{"formula": "KMgH9C2O10", "sg": "P-1", "case": "neutral Li interstitial, 46-atom cell", "xc": "DFT (PBEsol)", "net spin magnetization integrated over the cell [μ_B]": 1, "largest on-site spin moment [μ_B]": 0.248}